Calculated properties

LDA run on LaSeCl (No. 59) finished: unit cell volume (Z = 2) = 167.6 Å³
HSEsol run on Ta2VFeCo2 (C2/m) finished: unit cell volume (12 atoms) = 150.4 Å³
CHGNet 0.3.0+D3(BJ) (machine-learned potential) run on ordered Ge0.5Sn0.5O2 (No. 65) finished: unit cell volume (12 atoms) = 131.5 Å³, volume per atom = 10.96 Å³
WC run on Ca3Ag3SbPAs (P-6) finished: unit cell volume = 193.8 Å³, number of atoms in the cell = 9